DFT results

Formula & Symmetry & System & Functional & Result \\
\hline
Cd2In3MnS8 & R-3m & - & PBEsol+DMFT & largest paramagnetic-state d-shell local moment at long times 3.962 Bohr magnetons; maximum equal-time d-shell moment 4.087 Bohr magnetons \\
La2Zn4Al3Si & P-4m2 & - & r²SCAN & crystallographic density Dx 5.50 g/cm³ \\
Pb2CoPaS5 & Cmc21 & - & r²SCAN & electron occupation of the 6s subshell per lead atom 1.9; occupied Pb 6s band centre relative to the VBM -7.91 eV; electron occupation of the 6p subshell per lead atom 1.4; electron occupation of the 3d subshell per cobalt atom 7.6; occupied Co 3d band centre relative to the VBM -2.25 eV; electron occupation of the 6d subshell per protactinium atom 2.8 \\
Na2PbI4 & Cmmm & Pb-site vacancy & r2SCAN+rVV10 with HSE06 band edges & emission linewidth at 300 K for electron capture by the -1 charge state 0.60 eV \\